- B1 scandium monoselenide: r2SCAN electron phonon coupling lambda 1.46, three lowest branches share of lambda 91 %, superconducting temperature 10 K, superconducting temperature anisotropic 11 K, superconducting temperature by McMillan's formula 9.3 K, superconducting temperature by Allen and Dynes formula 10 K
- LaNi2Al5 (Immm, orthorhombic): r2SCAN electron phonon coupling lambda 0.25, three lowest branches share of lambda 27 %, superconducting temperature 0.00 K, superconducting temperature anisotropic 0.00 K, Sommerfeld coefficient with phonon enhancement 7.3 mJ/(K² mol of formula units), states of both spins at Fermi level 0.31 per eV per atom
- W2NiB2 (Immm, orthorhombic): PBEsol + SOC electron phonon coupling lambda 0.22, three lowest branches share of lambda 33 %, superconducting temperature 0.00 K, superconducting temperature anisotropic 0.00 K, Sommerfeld coefficient with phonon enhancement 3.6 mJ/(K² mol of formula units), states of both spins at Fermi level 0.25 per eV per atom
- CaCu4P2 (P42/mnm, tetragonal): r2SCAN electron phonon coupling lambda 0.13, three lowest branches share of lambda 10 %, superconducting temperature 0.00 K, superconducting temperature anisotropic 0.00 K, Sommerfeld coefficient with phonon enhancement 3.1 mJ/(K² mol of formula units), states of both spins at Fermi level 0.17 per eV per atom